First-principles data

According to r2SCAN+U shifted to the HSE06 gap, Rb2NaMnO4 in P21/m, monoclinic has a n(0) of 1.76, an ε_∞ of 3.11, a n at 589 nm of 1.81, an optical birefringence (λ → ∞) of 0.040, a Δn at 589 nm of 0.044 and an Abbe number V_d of 22.
At the r2SCAN shifted to the HSE06 gap level, CaZrO3 (calcium zirconium trioxide) in Pnma, orthorhombic shows a n(0) of 2.02, an ε_∞ of 4.10, a n at 589 nm of 2.06, an optical birefringence (λ → ∞) of 0.054, a Δn at 589 nm of 0.056 and an Abbe number V_d of 41. As measured, it has a refractive index of 2.05 (orthorhombic perovskite, at 589 nm, least principal value).